{"formula": "AgCdScSe3", "sg": "Cm, No. 8", "xc": "r2SCAN+D3(BJ)-ATM", "cell volume V (12 atoms) [Å³]": 332.4}
{"formula": "NaPd3B", "sg": "Pm-3m, No. 221", "xc": "DFT (r2SCAN)", "cell volume V [Å³]": 73.20, "number of formula units Z": 1}
{"formula": "Ca5Ag", "sg": "P4/mmm, No. 123", "xc": "DFT (r2SCAN)", "unit cell volume (6 atoms) [Å³]": 220.4}
{"formula": "TaWC2", "sg": "P-6m2", "xc": "DFT (r2SCAN)", "volume of the conventional unit cell (8 atoms) [Å³]": 87.36}
{"formula": "Cs2Ca2H2ClF3", "sg": "Fmmm, No. 69", "xc": "MS0", "unit cell volume [Å³]": 861.5, "number of atoms in the cell": 40, "volume per atom [Å³]": 21.54}
{"formula": "BeAl2GeN4", "sg": "Pc", "xc": "DFT (r2SCAN)", "cell volume [Å³]": 157.6, "number of formula units Z": 2}
{"formula": "Tl2TiFCl4", "sg": "P4/mmm, No. 123", "xc": "hybrid DFT (HSE06)", "unit cell volume (Z = 1) [Å³]": 228.1, "volume per atom [Å³]": 28.51}
{"formula": "NaCl-type YBi", "xc": "DFT (PBE)", "volume of the unit cell [Å³]": 254.0, "number of atoms in the cell": 8, "volume per atom [Å³]": 31.75}
{"formula": "ZrMn6Ge5Sb", "sg": "P-6m2, No. 187", "xc": "DFT (r2SCAN)", "cell volume V [Å³]": 192.3, "number of atoms in the cell": 13}
{"formula": "AgHg2BS4", "sg": "Pmn2_1, No. 31", "xc": "PET-MAD-S 1.6 (machine-learned potential)", "volume of the unit cell (Z = 2) [Å³]": 333.1, "volume per atom [Å³]": 20.82}
{"formula": "TiW3O8", "sg": "P2, No. 3", "xc": "CHGNet 0.3.0 (machine-learned potential)", "remark": "doubtful: it relaxed to a cell whose proportions differ from the given one's by over 8%", "unit-cell volume [Å³]": 142.6, "number of atoms in the cell": 12, "volume per atom [Å³]": 11.88}
{"formula": "CsRbHOCl", "sg": "P1, No. 1", "xc": "SevenNet-l3i5 (machine-learned potential)", "volume of the unit cell [Å³]": 149.9, "number of atoms in the cell": 5}
{"formula": "Hg2Zn3S3Se2", "sg": "R3m, No. 160", "xc": "vdW-DF3-opt2", "unit cell volume (hexagonal axes) [Å³]": 698.4, "number of formula units Z": 3}
{"formula": "In2BN3", "sg": "P3m1", "xc": "DFT (PBEsol)", "volume of the unit cell (Z = 2) [Å³]": 146.9}
{"formula": "Ga2AlNP2", "sg": "I-4m2, No. 119", "xc": "r2SCAN+rVV10", "volume of the unit cell (12 atoms) [Å³]": 203.1}
{"formula": "Hf5Ge2Sb2", "sg": "Cmce, No. 64", "xc": "DFT (r2SCAN)", "unit cell volume (36 atoms) [Å³]": 742.7, "volume per atom [Å³]": 20.63}
{"formula": "LuBiO4", "sg": "Cmmm, No. 65", "xc": "r2SCAN+rVV10", "volume of the conventional unit cell (12 atoms) [Å³]": 165.1, "volume per atom [Å³]": 13.76}
{"formula": "trigonal Rb2GeF6", "xc": "DFT (PBE)", "cell volume [Å³]": 154.2, "number of atoms in the cell": 9}
{"formula": "AgScS2", "sg": "R-3m, No. 166", "xc": "r2SCAN+rVV10", "unit cell volume (hexagonal axes) [Å³]": 229.9, "number of atoms in the cell": 12}
{"formula": "NaBiPaS4", "sg": "Imma, No. 74", "xc": "r2SCAN+rVV10", "conventional cell volume (28 atoms) [Å³]": 784.3}
{"formula": "EuCuOSe", "sg": "P4/nmm, No. 129", "xc": "DFT (r2SCAN)", "volume of the unit cell (8 atoms) [Å³]": 140.6, "volume per atom [Å³]": 17.57}
{"formula": "MgTiGe2O7", "sg": "C2", "xc": "hybrid DFT (HSE06)", "conventional cell volume (22 atoms) [Å³]": 255.4, "volume per atom [Å³]": 11.61}
{"formula": "KNaMg2P2", "sg": "P4mm, No. 99", "xc": "AM05", "volume of the unit cell [Å³]": 139.5, "number of formula units Z": 1}
{"formula": "ZnGe2S3", "sg": "Imm2", "xc": "DFT (r2SCAN)", "cell volume V (Z = 2) [Å³]": 291.0}